{"formula": "wurtzite ZnTe", "sg": "P6₃mc, no. 186", "case": "Zn-on-Te antisite defect (ZnTe), at the defect's most favorable μ limit", "xc": "r2SCAN+rVV10 with HSE06 band edges", "defect formation energy at mid-gap [eV]": 2.72}
{"formula": "P213 PtAl(110) on F-43m ZnS(110)", "xc": "r2SCAN+rVV10", "remark": "this method failed a lab check: work of separation", "ideal work of separation (W_sep) [J/m2]": 1.21}
{"formula": "Ag₂SnSe₂S", "sg": "Cmc2₁, no. 36", "xc": "r2SCAN+SOC", "remark": "The undoped crystal's own electrons and holes change the coefficient by 10 μV/K or more up to 10¹⁸ per cm³ at 300 K, up to 10¹⁹ at 600 K and up to 10²⁰ at 900 K, and the second set's often at heavier doping and lower temperature too. Those values, of which some even have their sign reversed, hang on the gap, and on giving electrons and holes the same relaxation time. r2SCAN usually makes a gap too narrow. HSE06 gives these bands a gap of 0.80 eV", "c-axis Seebeck coefficient αc (undoped, T = 300 K) [μV/K]": -353, "c-axis Seebeck coefficient αc (undoped, T = 600 K) [μV/K]": -174, "c-axis Seebeck coefficient αc (undoped, T = 900 K) [μV/K]": -121}
{"formula": "gahnite (ZnAl₂O₄)", "case": "neutral missing Al atom (VAl), Al-rich conditions", "xc": "r2SCAN meta-GGA", "ΔEf without atomic relaxation [eV]": 13.73, "ΔM_tot [μB]": 3}
{"formula": "Sb₄SiSe₂S₆", "sg": "R3m, no. 160", "xc": "HSE06 hybrid DFT", "theoretical density [g/cm3]": 4.148, "nearest-neighbor distance averaged over all atoms [Å]": 2.422, "a-axis length [Å]": 7.897, "unit cell dimension c [Å]": 19.25, "mean nearest-neighbour (NN) separation for selenium [Å]": 2.505, "mean nearest-neighbour (NN) separation for sulfur [Å]": 2.334}
{"formula": "YBiO₄", "sg": "P2/c, no. 13", "xc": "r2SCAN meta-GGA", "energy above hull (E_hull) [meV per atom]": 0.0, "cohesion energy [eV atom⁻¹]": 5.17, "theoretical density [g/cm3]": 7.62, "ΔHf (incl. SOC) [eV atom⁻¹]": -2.134}
{"formula": "Ti₃CuN", "sg": "Cmcm, no. 63", "xc": "r2SCAN meta-GGA", "average Bader volume per Ti atom [Å3]": 11.1, "average Bader volume per Cu atom [Å3]": 20.5, "average Bader volume per N atom [Å3]": 11.5}
{"formula": "Au2Ag", "sg": "Pnma", "case": "(100) surface, 5.8 Å film", "xc": "DFT (PBEsol)", "density of states within about 0.2 eV of the Fermi energy [states/eV per atom]": 0.309}
{"formula": "Ba2CaCu2HgO6", "sg": "P4/mmm", "xc": "r2SCAN meta-GGA", "effective mass of electrons in the (001) plane [m_e]": 0.62, "electron effective mass along c [m_e]": 20}
{"formula": "ordered In₀.₅Al₀.₅O", "sg": "R3̄m, no. 166", "xc": "HSE06 hybrid DFT", "average volume per atom [Å3/atom]": 11.7}
{"formula": "K₃Ta₂AsS₁₁", "sg": "Cc, no. 9", "xc": "r2SCAN meta-GGA", "smallest sulfur–sulfur separation d_min [Å]": 2.06, "Ta–S nearest-neighbor distance [Å]": 2.22, "As–S nearest-neighbor distance [Å]": 2.24, "K–S nearest-neighbor distance [Å]": 3.16}
{"formula": "HgBiAsSe", "sg": "R3m, no. 160", "xc": "rMGGAC", "hole conductivity effective mass (directional harmonic mean) [m_e]": 0.307}
{"formula": "CaO₂", "sg": "Pna2₁, no. 33", "xc": "OFR2", "remark": "doubtful", "hole conductivity effective mass (directional harmonic mean) [m_e]": 3.525}
{"formula": "Cu2ZnIn2Se3S2", "sg": "Cm", "xc": "DFT (PBEsol)", "wavenumber of the lowest-lying optical phonon at the Brillouin zone centre (negative if imaginary) [cm-1]": 41.60}
{"formula": "NaZnSO4F", "sg": "C2/c", "case": "neutral S vacancy, 32-atom cell", "xc": "HISS", "calculated max. energy gap near EF [eV]": 3.663, "calculated highest occupied to lowest unoccupied eigenvalue gap [eV]": 3.663, "total spin magnetic moment of the cell [μB]": 6, "maximum atom-resolved spin moment [μB]": 1.490}
{"formula": "CsAg₂GaF₆", "sg": "R3̄, no. 148", "xc": "r2SCAN meta-GGA", "density-of-states mass of conduction electrons [m_e]": 0.49, "conduction-band effective DOS at room temperature [cm⁻³]": 8.6e+18, "energy separation to the next conduction band [eV]": 3.22, "effective mass of holes [m_e]": 28, "mh* (DOS) [m_e]": 35, "effective density of states for holes at room temperature [cm⁻³]": 5.1e+21}